First-principles data

tavorite-type Fe(SO$_{4}$)F (space group C2/c, no. 15) was studied in r2SCAN+U, where its electron effective mass equals 12.00 m_0.
Within r2SCAN+rVV10, a-ZrO$_{2}$-TiO$_{2}$-Ta$_{2}$O$_{5}$ (molar ratio 69.8:26:4.2) (remark: a learned potential made the glass) is found to have a harmonic heat capacity at 500 K of 0.560 J g⁻¹ K⁻¹ and a harmonic heat capacity at 600 K of 0.580 J g⁻¹ K⁻¹.
Na2MgSiTe4 (space group I-4) was studied in DFT-r2SCAN (remark: doubtful: it relaxed to a cell whose proportions differ from the given one's by over 8%), where its atomic volume equals 34.5 Å³/atom.
Lanthanum replacing calcium in cubic Ba$_{2}$CaTeO$_{6}$ (space group Fm-3m, no. 225) (in the growth regime where the defect forms most readily) was studied in r2SCAN with HSE06 band edges, where its defect formation energy at mid-gap equals -0.09 eV.
Within DD-RSH-CAM, lithium replacing zinc in rhombohedral ZnAlPSe (space group R3m, no. 160) (remark: further charges may be stable) is found to have an acceptor ionization energy (−/0) of 0.62 eV and a (−/0) defect level below the bottom of the conduction band of 2.60 eV.
Electrons in CaTiTeO6 (space group P312) was studied in r2SCAN + spin-orbit coupling, where its thermopower at 900 K for a doping level of 1e+18 cm⁻³ equals -660 μV/K, its thermopower at 900 K for a doping level of 1e+19 cm⁻³ equals -462 μV/K, its thermopower at 900 K for a doping level of 1e+20 cm⁻³ equals -268 μV/K and its thermopower at 900 K for a doping level of 1e+21 cm⁻³ equals -98 μV/K.
Within DFT-r2SCAN, tetragonal FePd$_{3}$Al$_{4}$ (space group P4/mmm, no. 123) is found to have a Fe 3d partial density of states at the Fermi level per eV per Fe atom of 0.79, a Pd 4d partial density of states at the Fermi level per eV per Pd atom of 0.20 and an Al 3p partial density of states at the Fermi level per eV per Al atom of 0.25.
Within DFT-r2SCAN, rhombohedral HfZrRh$_{2}$Sb$_{2}$ (space group R3m, no. 160) is found to have a G of 69.8 GPa, an elastic modulus of 181 GPa, a ν of 0.30, a ρ of 9.64 g/cm3, a bulk modulus of 151 GPa and an elastic anisotropy (universal index) of 0.01.